crystal & space group & functional & result & experiment \\
\hline
tetragonal Rh$_{5}$Cd & #123 & DFT (PBEsol) & stiffness matrix element C33 341.7 GPa; stiffness matrix element C44 124.5 GPa; VRH Poisson's ratio 0.287; aggregate compressional wave velocity V$_{P}$ 5.682 km/s; polycrystalline transverse sound velocity 3.103 km/s; Debye temperature Θ$_{D}$ from the average sound velocity 424.6 K & - \\
γ-TiAl & P4/mmm & LAK & stiffness matrix element C33 196 GPa; stiffness matrix element C44 120 GPa; stiffness matrix element C66 43.2 GPa & - \\
Ti2SnC MAX phase & P63/mmc & r2SCAN+rVV10 & stiffness matrix element C33 288 GPa; stiffness matrix element C44 106 GPa; stiffness matrix element C66 99.3 GPa & - \\
A15 Mo$_{3}$Si & #223 & r2SCAN0 & stiffness matrix element C33 551 GPa; stiffness matrix element C44 137 GPa; stiffness matrix element C66 137 GPa & C44 130 GPa (single crystal, nanoindentation) \\
C15 YAl$_{2}$ & - & HSE06+D3 & stiffness matrix element C33 210 GPa; stiffness matrix element C44 71.3 GPa; stiffness matrix element C66 71.3 GPa & - \\
rhombohedral Ti$_{4}$Mo$_{3}$ & #166 & DFT (r2SCAN) & stiffness matrix element C33 189.5 GPa; stiffness matrix element C44 48.75 GPa; VRH Poisson's ratio 0.395; aggregate compressional wave velocity V$_{P}$ 5.559 km/s; polycrystalline transverse sound velocity 2.319 km/s; Debye temperature Θ$_{D}$ from the average sound velocity 309.6 K & - \\
monoclinic Ga$_{2}$O$_{3}$ & - & r2SCANh & stiffness matrix element C33 369 GPa; stiffness matrix element C44 56.7 GPa; stiffness matrix element C66 102 GPa & - \\
W2Nb2CN & P3m1 & DFT (PBEsol) & stiffness matrix element C33 483.8 GPa; stiffness matrix element C44 131.6 GPa; VRH Poisson's ratio 0.286; aggregate compressional wave velocity V$_{P}$ 6.156 km/s; polycrystalline transverse sound velocity 3.367 km/s; Debye temperature Θ$_{D}$ from the average sound velocity 476.5 K & - \\
tetragonal HfAuAg & #129 & DFT (PBEsol) & stiffness matrix element C33 195.9 GPa; stiffness matrix element C44 71.54 GPa; VRH Poisson's ratio 0.331; aggregate compressional wave velocity V$_{P}$ 3.818 km/s; polycrystalline transverse sound velocity 1.918 km/s; Debye temperature Θ$_{D}$ from the average sound velocity 243.5 K & - \\
MgCdTe2 & P-4m2 & DFT (r2SCAN) & stiffness matrix element C33 48.89 GPa; stiffness matrix element C44 19.24 GPa; VRH Poisson's ratio 0.341; aggregate compressional wave velocity V$_{P}$ 3.480 km/s; polycrystalline transverse sound velocity 1.708 km/s; Debye temperature Θ$_{D}$ from the average sound velocity 175.4 K & - \\